Computed values

Q: What does r2SCAN meta-GGA give for a (110)-oriented orthorhombic Al22Mo5 surface (Fdd2) (top layer Mo (out of MoAl), then 2 Al (out of 5 Al), 2 Al (out of MoAl3), Mo (out of MoAl3), 3 Al, half a plane of Al and 2 Mo)?
A: The work function is 4.24 eV.

Task: estimate the r2SCAN meta-GGA result for tetragonal O3SrTa (P4/mbm).
Answer: DOS(EF) 0.24 per eV per atom